Compound; Symmetry; Theory; Result
HfZrO4; P21/m; PET-OMat-S (machine-learned potential); "unit cell volume 136.8 Å³; number of atoms in the cell 12"
Mo; -; DFT (PBEsol); volume of the unit cell (2 atoms) 30.67 Å³
Be3As2; P-3m1; r2SCANh; conventional cell volume (5 atoms) 68.45 Å³
AlKTe2; C2/c; r2SCAN+rVV10; "cell volume V 2250 Å³; number of atoms in the cell 64"
Zr3Zn2O8; C2/m; rigid-ion Morse (force field); unit-cell volume (Z = 2) 336.9 Å³
W2Si; P-31m; PET-OMAD-S (machine-learned potential); "volume of the conventional unit cell 156.4 Å³; number of atoms in the cell 9"
CuC4N2H4Cl2; C2/m; r2SCAN+D3(BJ); "cell volume V 293.4 Å³; number of formula units Z 2; volume per atom 11.29 Å³"
L12 Ni3Ti; -; r2SCAN meta-GGA; "unit cell volume 45.56 Å³; number of atoms in the cell 4; volume per atom 11.39 Å³"
GaIn2Ni3; P-6m2; r2SCAN meta-GGA; "unit-cell volume (6 atoms) 95.64 Å³; volume per atom 15.94 Å³"
KB2SbO6; R-3; DFT (PBEsol); cell volume (hexagonal axes, Z = 3) 378.7 Å³
VZrMg2N4; P2/m; r2SCAN meta-GGA; volume of the unit cell (8 atoms) 82.36 Å³
Sc2OsAu; P4/mmm; HSEsol; "volume of the unit cell 69.73 Å³; number of atoms in the cell 4; volume per atom 17.43 Å³"
Cd2InAlO5; P63/mmc; r2SCAN meta-GGA; unit cell volume (18 atoms) 235.6 Å³
HgMg3Li; Cmcm; r2SCAN meta-GGA; "cell volume V 392.4 Å³; number of formula units Z 4"
NbScNi2O6; P21/c; r2SCAN+U; "conventional cell volume 443.2 Å³; number of formula units Z 4"
Al3SbAs2; P3m1; PET-OMat-S (machine-learned potential); cell volume (6 atoms) 154.1 Å³
WNi2O5; C2/m; r2SCAN+U; "volume of the conventional unit cell 364.5 Å³; number of atoms in the cell 32"
Mn3LaO4; Pm-3n; HSEsol; "volume of the conventional unit cell 206.8 Å³; number of formula units Z 2; volume per atom 12.92 Å³"
ReMoS3Te; P3m1; rVV10; volume of the unit cell (6 atoms) 119.7 Å³
SbAsTe3; Cm; HSE06+D3(BJ); unit cell volume (Z = 4) 572.3 Å³
InBF4; F-43m; r2SCAN meta-GGA; "unit-cell volume (24 atoms) 396.5 Å³; volume per atom 16.52 Å³"
Mg23Ba6; Fm-3m; r2SCAN meta-GGA; unit-cell volume (116 atoms) 3521 Å³
BiXeBr3; I4132; r2SCAN meta-GGA; "unit cell volume 1694 Å³; number of formula units Z 8"
CrTa2Hf3N6; P3m1; MACE-MPA-0 (machine-learned potential); "cell volume 128.4 Å³; number of formula units Z 1; volume per atom 10.70 Å³"
Pd8LuCa7; Pm-3m; r2SCAN meta-GGA; "cell volume 341.6 Å³; number of formula units Z 1; volume per atom 21.35 Å³"
NiSbO5P; P-1; r2SCAN+U+rVV10; volume of the unit cell (Z = 2) 188.5 Å³
Lu4TiN5; Immm; r2SCAN meta-GGA; volume of the unit cell (20 atoms) 248.2 Å³
LaHSe; P63/mmc; r2SCAN meta-GGA; "volume of the unit cell 118.9 Å³; number of atoms in the cell 6"
In3Al2P3Sb2; Imm2; r2SCAN+D3(BJ); volume of the conventional unit cell (20 atoms) 526.8 Å³
TiZr3O8; P-43m; rigid-ion Morse (force field); "unit cell volume 133.0 Å³; number of atoms in the cell 12"
MgAgCu; P4/nmm; DFT (PBEsol); "unit cell volume 93.01 Å³; number of atoms in the cell 6"
Mo2Si3; I4/mmm; r2SCAN meta-GGA; "unit cell volume (Z = 2) 135.9 Å³; volume per atom 13.59 Å³"